NiAsTe [P3m1, trigonal] | BEEF-vdW | wavenumber of the lowest-lying optical phonon at the Brillouin zone centre (negative if imaginary): 102.7 cm^-1
FrBiTe2 [R-3m, rhombohedral] | r²SCAN+rVV10 | average Fr Bader charge: 0.75 e | average Bi Bader charge: 0.89 e | average Te Bader charge: -0.82 e